CoMoP (Pnma) by r²SCAN (remark: the magnetic order is undecided) -> magnetic moment per formula unit 0.14 μB
NiTa3Te4 (C2/m) by r²SCAN+rVV10 -> magnetic moment per formula unit 0.00 μB
AlGe$_2$Ir$_2$ (P$\bar{3}$m1) by GGA-PBEsol -> magnetic moment per formula unit 0.00 μB
K3AgMo4O12 (Im-3m) by r²SCAN -> magnetic moment per formula unit 0.00 μB
BaPtCl6 (R-3m) by r²SCAN+D3 -> magnetic moment per formula unit 0.00 μB
Cu$_2$Hg$_2$Se$_5$Sn (C2) by r²SCAN -> magnetic moment per formula unit 0.00 μB
GeSe$_6$Si$_2$ (P$\bar{4}$n2) by r²SCAN+rVV10 -> magnetic moment per formula unit 0.00 μB
Co$_7$Pd (P$\bar{6}$m2) by r²SCAN -> magnetic moment per formula unit 12.90 μB
Pd$_2$Pt$_4$Rh$_3$ (C2/m) by r²SCAN -> magnetic moment per formula unit 5.51 μB
LuUCl8 (I-4) by r²SCAN+U (remark: the magnetic order is undecided) -> magnetic moment per formula unit 1.0 μB
Cu$_2$Lu$_2$OZr$_2$ (I4/mmm) by r²SCAN -> magnetic moment per formula unit 0.00 μB
Co$_2$Fe$_3$Pt (P4/mmm) by LAK (remark: another spin order may be lower) -> magnetic moment per formula unit 13.35 μB
O$_7$Ti$_2$V$_2$ (P$\bar{1}$) by LDA (remark: other calculations of this phase find no net moment) -> magnetic moment per formula unit 4.00 μB
Co$_4$FeNi (P3m1) by TASK (remark: another spin order may be lower) -> magnetic moment per formula unit 10.86 μB
shandite-type Ni$_3$Pb$_2$Se$_2$ by r²SCAN -> magnetic moment per formula unit 0.31 μB
Cs2GeSi (I-4c2) by r²SCAN -> magnetic moment per formula unit 0.00 μB
BaPtSb (P$\bar{6}$m2) by r²SCAN -> magnetic moment per formula unit 0.00 μB
C1b MnPtSn by GGA-PBEsol -> magnetic moment per formula unit 3.73 μB
In$_3$La$_2$ (P4/mbm) by r²SCAN -> magnetic moment per formula unit 0.00 μB
Zn5TeSe4 (I-4) by HSE -> magnetic moment per formula unit 0.00 μB
Be$_4$O$_7$Y$_2$ (P$\bar{4}$) by r²SCAN -> magnetic moment per formula unit 0.00 μB
johachidolite (AlB$_3$CaO$_7$) by r²SCAN -> magnetic moment per formula unit 0.00 μB
monoclinic BiLaOS$_2$ by r²SCAN+rVV10 -> magnetic moment per formula unit 0.00 μB
C$_8$H$_{24}$F$_6$N$_7$NiP (P$\bar{1}$) by r²SCAN+rVV10 -> magnetic moment per formula unit 0.00 μB